First-principles data

When BiInSn2Se5 (space group Cmc21) is calculated with r2SCAN+rVV10, the unit-cell volume is 1005 Å³ and the number of formula units Z is 4.
We ran r2SCAN+rVV10 on C26H22CuN4O10 (space group P-1, no. 2) and found that its conventional cell volume (Z = 1) is 607.3 Å³.
When SnCs2Sb2S6 (space group P-3, no. 147) is calculated with r2SCAN+rVV10, the volume of the conventional unit cell (Z = 1) is 330.7 Å³.
When HfOsBe2 (space group P4/mmm) is calculated with r2SCAN, the cell volume V (Z = 1) is 51.24 Å³.